With DFT-r2SCAN, we obtain for intermetallic VCrIrPt in Pmmm an electron occupation of the 3d subshell per vanadium atom of 3.8, a centroid of the occupied V 3d PDOS (EF = 0) of -2.02 eV, an electron occupation of the 3d subshell per chromium atom of 5.0, a centroid of the occupied Cr 3d PDOS (EF = 0) of -2.03 eV, an electron occupation of the 5d subshell per iridium atom of 8.0 and a centroid of the occupied Ir 5d PDOS (EF = 0) of -3.24 eV. With DFT-r2SCAN, we obtain for rubidium europium fluoride (Rb2EuF6) in P-3m1 an electron occupation of the 2p subshell per fluorine atom of 5.5 and a barycentre of the filled part of the F 2p band referenced to the valence band edge Ev of -1.38 eV. With DFT-r2SCAN, we obtain for La2Pd5Si in I4mm an electron occupation of the 5d subshell per lanthanum atom of 1.9, a centroid of the occupied La 5d PDOS (EF = 0) of -3.05 eV, an electron occupation of the 4f subshell per lanthanum atom of 0.2, a centroid of the occupied La 4f PDOS (EF = 0) of -2.56 eV, an electron occupation of the 4d subshell per palladium atom of 9.3 and a centroid of the occupied Pd 4d PDOS (EF = 0) of -3.36 eV. With DFT-r2SCAN, we obtain for thallium zirconium fluoride (Tl3ZrF7) in R3m an electron occupation of the 2p subshell per fluorine atom of 5.6 and a barycentre of the filled part of the F 2p band referenced to the valence band edge Ev of -2.73 eV.